First-principles data

| compound | symmetry | functional | result |
|---|---|---|---|
| CuAuS | No. 67 | HSE06+D3 | calculated smallest direct gap 1.52 eV; density 9.32 g/cm3; energy above the lowest-energy combination of other phases 90 meV per atom |
| Cu₂Mn₃O₈ | No. 12 | DFT-r2SCAN | calculated smallest direct gap 0.68 eV |
| EuAsCl | No. 62 | DFT-PBE | calculated smallest direct gap 0.07 eV |
| AsF₃ (arsenic trifluoride) | No. 159 | r²SCAN+D4 | calculated smallest direct gap 6.34 eV |